Computed values

## silver nickel scandium fluoride (AgNiScF₆) (P3̄1c)
HSE06 hybrid DFT results
maximum absolute local magnetic moment on Ni (atomic-sphere integration): 1.76 μ_B

## MnAuBr6 (C2/m)
HSE06 hybrid DFT results
maximum absolute local magnetic moment on Mn (atomic-sphere integration): 3.96 μ_B

## iron technetium chloride (Fe₂TcCl₈) (C2/m)
HSE06 hybrid DFT results
maximum absolute local magnetic moment on Fe (atomic-sphere integration): 3.47 μ_B
maximum absolute local magnetic moment on Tc (atomic-sphere integration): 2.08 μ_B

## FeHLiO₅S (P2₁/c)
HSE06 hybrid DFT results
maximum absolute local magnetic moment on Fe (atomic-sphere integration): 3.46 μ_B

## rubidium beryllium chromium fluoride (RbBe₂CrF₈) (R3̄)
HSE06 hybrid DFT results
maximum absolute local magnetic moment on Cr (atomic-sphere integration): 2.44 μ_B

## Ag₃Br₂F₆Fe (C2)
HSE06 hybrid DFT results
maximum absolute local magnetic moment on Fe (atomic-sphere integration): 4.06 μ_B
maximum absolute local magnetic moment on Ag (atomic-sphere integration): 0.43 μ_B
maximum absolute local magnetic moment on Br (atomic-sphere integration): 0.29 μ_B

## copper iron oxide (CuFe₅O₈) (F4̄3m)
HSE06 hybrid DFT results
maximum absolute local magnetic moment on Fe (atomic-sphere integration): 3.98 μ_B
maximum absolute local magnetic moment on O (atomic-sphere integration): 0.39 μ_B
maximum absolute local magnetic moment on Cu (atomic-sphere integration): 0.24 μ_B

## zinc manganese fluoride (ZnMnF₅) (C2/c)
HSE06 hybrid DFT results
maximum absolute local magnetic moment on Mn (atomic-sphere integration): 3.28 μ_B

## GeLi₄O₁₀SiV₂ (P4̄m2)
HSE06 hybrid DFT results
maximum absolute local magnetic moment on V (atomic-sphere integration): 0.71 μ_B

## MgMn4Si8O22 (P1)
HSE06 hybrid DFT results
maximum absolute local magnetic moment on Mn (atomic-sphere integration): 4.10 μ_B

## silver fluoride (Ag₃F₄) (I4̄2d)
HSE06 hybrid DFT results
maximum absolute local magnetic moment on Ag (atomic-sphere integration): 0.58 μ_B

## copper chromium vanadium oxide (CuCrV₄O₁₂) (C2)
HSE06 hybrid DFT results
maximum absolute local magnetic moment on Cr (atomic-sphere integration): 2.41 μ_B

## barium chromium protactinium oxide (BaCr₂PaO₈) (P1̄)
HSE06 hybrid DFT results
maximum absolute local magnetic moment on Cr (atomic-sphere integration): 1.43 μ_B

## barium uranium oxide (Ba₃U₂O₇) (C2)
HSE06 hybrid DFT results
maximum absolute local magnetic moment on U (atomic-sphere integration): 1.64 μ_B

## K2Co3(SO4)3(OH)2·2H2O (Cmc21)
HSE06 hybrid DFT results
maximum absolute local magnetic moment on Co (atomic-sphere integration): 2.65 μ_B

## praseodymium tantalum oxide (Pr₅Ta₂O₁₂) (C2/m)
HSE06 hybrid DFT results
remark: 4f moments left out
maximum absolute local magnetic moment on Ta (atomic-sphere integration): 0.17 μ_B

## B₄CuLi₆O₁₀ (P1)
HSE06 hybrid DFT results
maximum absolute local magnetic moment on Cu (atomic-sphere integration): 0.75 μ_B

## rubidium calcium chromium chloride (Rb₂CaCrCl₆) (I4/mmm)
HSE06 hybrid DFT results
maximum absolute local magnetic moment on Cr (atomic-sphere integration): 3.45 μ_B

## Ni3Co2Sb(PO4)6 (P1)
HSE06 hybrid DFT results
maximum absolute local magnetic moment on Co (atomic-sphere integration): 2.66 μ_B
maximum absolute local magnetic moment on Ni (atomic-sphere integration): 1.88 μ_B
maximum absolute local magnetic moment on O (atomic-sphere integration): 0.30 μ_B

## rubidium sodium lead fluoride (Rb₂NaPbF₆) (I4/m)
HSE06 hybrid DFT results
maximum absolute local magnetic moment on Pb (atomic-sphere integration): 0.19 μ_B
maximum absolute local magnetic moment on F (atomic-sphere integration): 0.10 μ_B

## yttrium magnesium cobalt oxide (Y₂MgCoO₆) (R3̄)
HSE06 hybrid DFT results
maximum absolute local magnetic moment on Co (atomic-sphere integration): 0.97 μ_B

## CrVO4 (P21)
HSE06 hybrid DFT results
maximum absolute local magnetic moment on Cr (atomic-sphere integration): 2.40 μ_B
maximum absolute local magnetic moment on V (atomic-sphere integration): 0.11 μ_B
experimental value: CrVO4 (Cmcm): ordered moment = 2.1 μB (for Cr, 4.2 K)

## barium ruthenium nitride (Ba₈Ru₃N₈) (C2/m)
HSE06 hybrid DFT results
maximum absolute local magnetic moment on Ru (atomic-sphere integration): 0.66 μ_B
maximum absolute local magnetic moment on N (atomic-sphere integration): 0.18 μ_B

## potassium sodium copper fluoride (KNaCuF₆) (P312)
HSE06 hybrid DFT results
maximum absolute local magnetic moment on Cu (atomic-sphere integration): 0.53 μ_B
maximum absolute local magnetic moment on F (atomic-sphere integration): 0.14 μ_B

## As₂CuO₈Pb₂ (C2/m)
HSE06 hybrid DFT results
maximum absolute local magnetic moment on Cu (atomic-sphere integration): 0.75 μ_B

## Ba2Mo3O10 (C2/m)
HSE06 hybrid DFT results
maximum absolute local magnetic moment on Mo (atomic-sphere integration): 0.47 μ_B

## YAg2F6 (Immm)
HSE06 hybrid DFT results
maximum absolute local magnetic moment on Ag (atomic-sphere integration): 0.35 μ_B

## F₂MnO₆S₂ (P3̄)
HSE06 hybrid DFT results
maximum absolute local magnetic moment on Mn (atomic-sphere integration): 4.31 μ_B

## CuWO3F2 (P21/m)
HSE06 hybrid DFT results
maximum absolute local magnetic moment on Cu (atomic-sphere integration): 0.80 μ_B

## Fr5Ce2F12 (C2/m)
HSE06 hybrid DFT results
maximum absolute local magnetic moment on Ce (atomic-sphere integration): 0.48 μ_B

## Cr3Ti3Nb2O16 (P1)
HSE06 hybrid DFT results
maximum absolute local magnetic moment on Cr (atomic-sphere integration): 2.42 μ_B

## rubidium thallium silver chloride (RbTlAgCl₆) (C2)
HSE06 hybrid DFT results
maximum absolute local magnetic moment on Ag (atomic-sphere integration): 0.43 μ_B
maximum absolute local magnetic moment on Cl (atomic-sphere integration): 0.13 μ_B